Simulation summary

r2SCAN meta-GGA predicts that orthorhombic LaHfFe2 (Pmmn, no. 59) has a volume of the conventional unit cell of 164.6 Å³ and a number of atoms in the cell of 8. DFT (PBEsol) predicts that tetragonal rutile tin dioxide has a unit cell volume of 73.06 Å³ and a number of formula units Z of 2. HSE06 hybrid DFT predicts that hexagonal RbScTe2 (P6_3/mmc, no. 194) has a unit cell volume of 273.2 Å³ and a number of atoms in the cell of 8. r2SCAN meta-GGA gives orthorhombic Sc2ZrRh (Imm2, no. 44) a unit cell volume of 163.0 Å³, a number of formula units Z of 2 and a volume per atom of 20.37 Å³. HISS predicts that tetragonal Cu2CoAl4 (P4/mmm, no. 123) has a unit cell volume (Z = 1) of 94.54 Å³. r2SCAN meta-GGA gives tetragonal Nb2Co (I4/mcm, no. 140) a volume of the unit cell (Z = 4) of 184.7 Å³. HISS predicts that monoclinic Ag3Al5 (Cm, no. 8) has a unit cell volume of 264.7 Å³ and a number of atoms in the cell of 16. GFN1-xTB (tight binding) predicts that trigonal Sn2Ge5Pb (P3m1, no. 156) has a unit cell volume (8 atoms) of 225.7 Å³. r2SCAN meta-GGA predicts that Pd12PtSb3 (P4/mmm) has a unit cell volume (16 atoms) of 255.0 Å³. CHGNet 0.3.0 (machine-learned potential) predicts that rhombohedral AlFeO3 (R3c, no. 161) (remark: not the ground state) has a unit cell volume (hexagonal axes, Z = 6) of 288.3 Å³. r2SCAN meta-GGA predicts that PtLi2In (P4/mmm) has a unit cell volume of 63.60 Å³ and a number of atoms in the cell of 4. PBE+D3(BJ) gives monoclinic ZrPtP2Cl2 (Pm, no. 6) a unit cell volume (Z = 1) of 124.6 Å³ and a volume per atom of 20.77 Å³.